DFT results

[r2SCAN meta-GGA] Al4 C4 Hf1 (#156): volume of the unit cell = 211.0 Å³, number of formula units Z = 2
[r2SCAN meta-GGA] Mo1 Nb4 Si1 Sn2 (#140): volume of the unit cell = 567.7 Å³, number of formula units Z = 4
[GGA-PBE] C15 HfCr2: volume of the unit cell (Z = 8) = 356.7 Å³
[r2SCAN+rVV10] BaBiAlS4 (P21/m): volume of the unit cell = 359.4 Å³, number of atoms in the cell = 14
[MACE-MPA-0 (machine-learned potential)] Cd1 Ga1 Se2 Te2 Tl1 (#5): volume of the unit cell (14 atoms) = 464.1 Å³
[SevenNet-l3i5 (machine-learned potential)] Ge1 Pb1 Ru6 (#187): volume of the unit cell (8 atoms) = 121.6 Å³
[PBE+D3(BJ)] Al1 Ga1 P2 (#115): volume of the unit cell = 81.99 Å³, number of formula units Z = 1, volume per atom = 20.50 Å³
[GGA-PBEsol] LaHfP2 (R-3m): volume of the unit cell (hexagonal axes, 12 atoms) = 255.4 Å³
[SOGGA] ordered Mg0.5Zn0.5LaGe (#71): volume of the unit cell = 275.6 Å³, number of atoms in the cell = 12
[optB88-vdW] WO2 (tungsten dioxide) (#194): volume of the unit cell (6 atoms) = 68.65 Å³
[r2SCAN+rVV10] Bi19 Li1 Mg19 Na18 Rh1 Sr2 (#1): volume of the unit cell = 1697 Å³, number of atoms in the cell = 60
[LAK] cubic potassium niobium oxide: volume of the unit cell = 64.90 Å³, number of formula units Z = 1
[r2SCAN+rVV10] Al1 Cu1 Ge1 Te4 (#82): volume of the unit cell (14 atoms) = 407.3 Å³
[DFT-LDA] ZnIn2Se4 (zinc indium selenide) (#82): volume of the unit cell = 357.6 Å³, number of atoms in the cell = 14, volume per atom = 25.54 Å³
[SevenNet-0 (machine-learned potential)] RbNa3Mg4F12 (Im-3m): volume of the unit cell = 512.0 Å³, number of atoms in the cell = 40
[r2SCAN meta-GGA] Al8 Cr2 Mo1 (#12): volume of the unit cell (22 atoms) = 323.2 Å³, volume per atom = 14.69 Å³
[HSE06 hybrid DFT] zincblende magnesium sulphide: volume of the unit cell (8 atoms) = 181.6 Å³
[r2SCAN+U] Fe1 Ga2 O6 Sn1 (#1): volume of the unit cell = 106.1 Å³, number of formula units Z = 1
[MACE-MPA-0 (machine-learned potential)] Br1 Cl4 Cs2 I1 Ir1 (#107): volume of the unit cell (Z = 2) = 651.9 Å³, volume per atom = 36.22 Å³
[GFN1-xTB (tight binding)] β-tin Ge (I41/amd): volume of the unit cell = 76.94 Å³, number of atoms in the cell = 4, volume per atom = 19.23 Å³
[MACE-MPA-0 (machine-learned potential)] In1 O4 Rb2 Tl1 (#10): volume of the unit cell (8 atoms) = 134.7 Å³
[MACE-MPA-0 (machine-learned potential)] CrTiHfN3 (Imm2): volume of the unit cell = 120.2 Å³, number of atoms in the cell = 12
[MACE-MPA-0 (machine-learned potential)] Cu2Sb-type MnGeAl (P4/nmm): volume of the unit cell (Z = 2) = 88.12 Å³
[PET-OMat-S (machine-learned potential)] MgGeN2 (magnesium germanium nitride) (#160): volume of the unit cell (hexagonal axes, Z = 3) = 147.8 Å³
[HSE06 hybrid DFT] Hf2Ti2In2AlGa (Pmm2): volume of the unit cell (16 atoms) = 298.4 Å³
[LAK] InGaN2 (R-3m): volume of the unit cell (hexagonal axes) = 270.5 Å³, number of formula units Z = 6
[r2SCAN meta-GGA] Co2 Ti5 (#15): volume of the unit cell = 427.0 Å³, number of formula units Z = 4
[TPSS] Mg2Pd (I4/mcm): volume of the unit cell = 228.1 Å³, number of atoms in the cell = 12
[SCAN+rVV10] As1 I2 P1 Te2 (#6): volume of the unit cell = 185.2 Å³, number of atoms in the cell = 6, volume per atom = 30.87 Å³
[GFN1-xTB (tight binding)] As2 Ga3 P1 (#44): volume of the unit cell = 281.5 Å³, number of atoms in the cell = 12
[DFT-LDA] MgTe (F-43m): volume of the unit cell = 257.5 Å³, number of atoms in the cell = 8, volume per atom = 32.19 Å³
[SevenNet-0 (machine-learned potential)] S4 Se1 Te3 Zr4 (#8): volume of the unit cell = 653.3 Å³, number of formula units Z = 2